Si27.5Al8.7O55.5N8.3 glass by r2SCAN with HSE06's shift (remark: a learned potential made the glass) -> computed Tauc optical gap 5.917 eV, n (λ = 633 nm) 1.569
amorphous Hf57Si34Sc9 oxide by r2SCAN with HSE06's shift (remark: a learned potential made the glass) -> computed Tauc optical gap 5.763 eV, n (λ = 633 nm) 1.907
GePTe glass (atomic ratio Ge:P:Te = 36:13:51) by r2SCAN with HSE06's shift (remark: a learned potential made the glass; this method failed a lab check: Tauc gap, between like materials) -> computed Tauc optical gap 0.456 eV
Hf27.2Ta3.6Y2.3O66.9 glass by r2SCAN with HSE06's shift (remark: a learned potential made the glass) -> computed Tauc optical gap 5.15 eV, n (λ = 633 nm) 2.080
Si28.6Ge3Al2O66.3 glass by r2SCAN with HSE06's shift (remark: a learned potential made the glass) -> computed Tauc optical gap 6.630 eV, n (λ = 633 nm) 1.483
Al21.7Hf10.3Sr7.5O60.6 glass by r2SCAN with HSE06's shift (remark: a learned potential made the glass) -> computed Tauc optical gap 5.78 eV, n (λ = 633 nm) 1.802
Si16.7Ca11.6B9Al5.6O37.7N19.4 glass by r2SCAN with HSE06's shift (remark: a learned potential made the glass) -> computed Tauc optical gap 5.041 eV, n (λ = 633 nm) 1.730
GeSiTe glass (atomic ratio Ge:Si:Te = 39:24:37) by r2SCAN with HSE06's shift (remark: a learned potential made the glass; this method failed a lab check: Tauc gap, between like materials) -> computed Tauc optical gap 0.643 eV
Si33.1Y9.3O12.7N44.9 glass by r2SCAN with HSE06's shift (remark: a learned potential made the glass) -> computed Tauc optical gap 4.397 eV, n (λ = 633 nm) 2.057
amorphous Zr0.53Ba0.47O0.93N0.4 by r2SCAN with HSE06's shift (remark: a learned potential made the glass) -> computed Tauc optical gap 3.314 eV, n (λ = 633 nm) 2.171
amorphous Hf50Zr34Al16 oxynitride with 23% N by r2SCAN with HSE06's shift (remark: a learned potential made the glass) -> computed Tauc optical gap 3.729 eV, n (λ = 633 nm) 2.249
amorphous Si59B24Na17 oxide by r2SCAN with HSE06's shift (remark: a learned potential made the glass) -> computed Tauc optical gap 6.975 eV, n (λ = 633 nm) 1.480
Si20.6B11.8Mg4.4O63.2 glass by r2SCAN with HSE06's shift (remark: a learned potential made the glass) -> computed Tauc optical gap 7.231 eV, n (λ = 633 nm) 1.502
Ti23Al12.4O64.6 glass by r2SCAN with HSE06's shift (remark: a learned potential made the glass) -> computed Tauc optical gap 4.170 eV, n (λ = 633 nm) 2.166
Si22.2B7.4Ca7.4O63 glass by r2SCAN with HSE06's shift (remark: a learned potential made the glass) -> computed Tauc optical gap 6.885 eV, n (λ = 633 nm) 1.536
SbTe glass (atomic ratio Sb:Te = 32:68) by r2SCAN with HSE06's shift (remark: a learned potential made the glass; this method failed a lab check: Tauc gap, between like materials) -> computed Tauc optical gap 0.608 eV